DFT results

Task: estimate the DFT (r2SCAN) result for ordered Sr0.5Ca0.5CuGe in P-3m1 (remark: metallic, and in good metals electrons carry most of the heat).
Answer: bulk over shear modulus 2.15, longitudinal sound speed 4.38 km/s, transverse sound speed 2.35 km/s, mean sound speed 2.62 km/s, Debye temperature 279 K and minimum lattice thermal conductivity 0.64 W/(m K)

Q: What does r²SCAN+rVV10 give for ordered CuInTe1.5S0.5 in C2?
A: The bulk over shear modulus is 2.50, the longitudinal sound speed is 3.86 km/s, the transverse sound speed is 1.97 km/s, the mean sound speed is 2.21 km/s, the Debye temperature is 219 K and the minimum lattice thermal conductivity is 0.48 W/(m K).

Q: What does DFT (r2SCAN) give for sodium zinc orthosilicate in Pna21?
A: The bulk over shear modulus is 2.45, the longitudinal sound speed is 6.09 km/s, the transverse sound speed is 3.13 km/s, the mean sound speed is 3.51 km/s, the Debye temperature is 449 K and the minimum lattice thermal conductivity is 1.3 W/(m K).

Q: What does DFT (r2SCAN) give for TiZn5 in Cmmm (remark: metallic, and in good metals electrons carry most of the heat)?
A: The bulk over shear modulus is 1.84, the longitudinal sound speed is 5.00 km/s, the transverse sound speed is 2.81 km/s, the mean sound speed is 3.13 km/s, the Debye temperature is 382 K and the minimum lattice thermal conductivity is 1.0 W/(m K).

Task: estimate the DFT (r2SCAN) result for CuAgAu4Zn2 in R-3m (remark: metallic, and in good metals electrons carry most of the heat).
Answer: bulk over shear modulus 7.85, longitudinal sound speed 3.33 km/s, transverse sound speed 1.10 km/s, mean sound speed 1.25 km/s, Debye temperature 148 K and minimum lattice thermal conductivity 0.49 W/(m K)

Q: What does DFT (r2SCAN) give for low-barium disilicate?
A: The bulk over shear modulus is 3.27, the longitudinal sound speed is 3.88 km/s, the transverse sound speed is 1.81 km/s, the mean sound speed is 2.03 km/s, the Debye temperature is 241 K and the minimum lattice thermal conductivity is 0.66 W/(m K).

Q: What does r²SCAN+rVV10 give for pentafluorophenylsilver in Cmcm?
A: The bulk over shear modulus is 2.47, the longitudinal sound speed is 3.22 km/s, the transverse sound speed is 1.65 km/s, the mean sound speed is 1.85 km/s, the Debye temperature is 237 K and the minimum lattice thermal conductivity is 0.67 W/(m K).

Q: What does DFT (r2SCAN) give for ordered NbNiGe0.5Si0.5 in Pmc21 (remark: metallic, and in good metals electrons carry most of the heat)?
A: The bulk over shear modulus is 2.33, the longitudinal sound speed is 6.41 km/s, the transverse sound speed is 3.35 km/s, the mean sound speed is 3.74 km/s, the Debye temperature is 465 K and the minimum lattice thermal conductivity is 1.3 W/(m K).

Task: estimate the DFT (r2SCAN) result for Ag3CrO6 in Cmc21 (remark: metallic, and in good metals electrons carry most of the heat).
Answer: bulk over shear modulus 2.76, longitudinal sound speed 3.65 km/s, transverse sound speed 1.80 km/s, mean sound speed 2.02 km/s, Debye temperature 251 K and minimum lattice thermal conductivity 0.70 W/(m K)

Task: estimate the DFT (r2SCAN) result for La4Sn2Bi in I-42d (remark: metallic, and in good metals electrons carry most of the heat).
Answer: bulk over shear modulus 1.92, longitudinal sound speed 3.49 km/s, transverse sound speed 1.94 km/s, mean sound speed 2.16 km/s, Debye temperature 198 K and minimum lattice thermal conductivity 0.39 W/(m K)

Q: What does DFT (r2SCAN) give for WFe2 in P63/mmc (remark: metallic, and in good metals electrons carry most of the heat)?
A: The bulk over shear modulus is 1.91, the longitudinal sound speed is 5.53 km/s, the transverse sound speed is 3.07 km/s, the mean sound speed is 3.42 km/s, the Debye temperature is 435 K and the minimum lattice thermal conductivity is 1.2 W/(m K).

Task: estimate the DFT (r2SCAN) result for Ni5Zn2As in I4/mmm (remark: metallic, and in good metals electrons carry most of the heat).
Answer: bulk over shear modulus 2.84, longitudinal sound speed 5.46 km/s, transverse sound speed 2.67 km/s, mean sound speed 3.00 km/s, Debye temperature 397 K and minimum lattice thermal conductivity 1.2 W/(m K)

Task: estimate the r²SCAN+rVV10 result for ordered Sr0.5Ca0.5SnAs in P4mm (remark: metallic, and in good metals electrons carry most of the heat).
Answer: bulk over shear modulus 1.74, longitudinal sound speed 4.02 km/s, transverse sound speed 2.29 km/s, mean sound speed 2.55 km/s, Debye temperature 249 K and minimum lattice thermal conductivity 0.52 W/(m K)

Task: estimate the DFT (r2SCAN) result for Ni4ZnSb in C2/m (remark: metallic, and in good metals electrons carry most of the heat).
Answer: bulk over shear modulus 3.46, longitudinal sound speed 5.08 km/s, transverse sound speed 2.32 km/s, mean sound speed 2.62 km/s, Debye temperature 337 K and minimum lattice thermal conductivity 1.0 W/(m K)

Q: What does r²SCAN+rVV10 give for Sr4Se3 in R-3m (remark: metallic, and in good metals electrons carry most of the heat)?
A: The bulk over shear modulus is 1.82, the longitudinal sound speed is 3.86 km/s, the transverse sound speed is 2.17 km/s, the mean sound speed is 2.42 km/s, the Debye temperature is 222 K and the minimum lattice thermal conductivity is 0.43 W/(m K).

Task: estimate the r²SCAN+U result for KCoAsO4 in R-3.
Answer: bulk over shear modulus 2.32, longitudinal sound speed 5.32 km/s, transverse sound speed 2.78 km/s, mean sound speed 3.11 km/s, Debye temperature 375 K and minimum lattice thermal conductivity 0.99 W/(m K)

Q: What does DFT (r2SCAN) give for Nb7Mo5 in Cmmm (remark: metallic, and in good metals electrons carry most of the heat)?
A: The bulk over shear modulus is 3.21, the longitudinal sound speed is 5.70 km/s, the transverse sound speed is 2.67 km/s, the mean sound speed is 3.01 km/s, the Debye temperature is 349 K and the minimum lattice thermal conductivity is 0.93 W/(m K).

Task: estimate the DFT (r2SCAN) result for LaPdPt2Ga2 in P-3m1 (remark: metallic, and in good metals electrons carry most of the heat).
Answer: bulk over shear modulus 3.19, longitudinal sound speed 3.97 km/s, transverse sound speed 1.87 km/s, mean sound speed 2.10 km/s, Debye temperature 235 K and minimum lattice thermal conductivity 0.61 W/(m K)

Task: estimate the DFT (r2SCAN) result for pyrochlore yttrium ruthenate.
Answer: bulk over shear modulus 2.16, longitudinal sound speed 7.34 km/s, transverse sound speed 3.93 km/s, mean sound speed 4.39 km/s, Debye temperature 573 K and minimum lattice thermal conductivity 1.6 W/(m K)

Task: estimate the DFT (r2SCAN) result for Cs3Ca2H7 in I4/mmm.
Answer: bulk over shear modulus 1.49, longitudinal sound speed 3.42 km/s, transverse sound speed 2.04 km/s, mean sound speed 2.25 km/s, Debye temperature 240 K and minimum lattice thermal conductivity 0.53 W/(m K)

Task: estimate the r²SCAN+U result for Mg2CrSbO6 in P21/m.
Answer: bulk over shear modulus 1.84, longitudinal sound speed 7.85 km/s, transverse sound speed 4.41 km/s, mean sound speed 4.90 km/s, Debye temperature 674 K and minimum lattice thermal conductivity 2.0 W/(m K)

Task: estimate the DFT (r2SCAN) result for ScVPd6 in P4/mmm (remark: metallic, and in good metals electrons carry most of the heat).
Answer: bulk over shear modulus 2.27, longitudinal sound speed 5.18 km/s, transverse sound speed 2.73 km/s, mean sound speed 3.05 km/s, Debye temperature 368 K and minimum lattice thermal conductivity 0.97 W/(m K)

Task: estimate the r²SCAN+U result for BaZnMoF7 in P21/c.
Answer: bulk over shear modulus 2.45, longitudinal sound speed 4.19 km/s, transverse sound speed 2.15 km/s, mean sound speed 2.41 km/s, Debye temperature 299 K and minimum lattice thermal conductivity 0.82 W/(m K)

Q: What does DFT (r2SCAN) give for ordered MnFeCoGa0.5Al0.5 in P-4m2 (remark: metallic, and in good metals electrons carry most of the heat)?
A: The bulk over shear modulus is 1.29, the longitudinal sound speed is 5.92 km/s, the transverse sound speed is 3.65 km/s, the mean sound speed is 4.03 km/s, the Debye temperature is 523 K and the minimum lattice thermal conductivity is 1.4 W/(m K).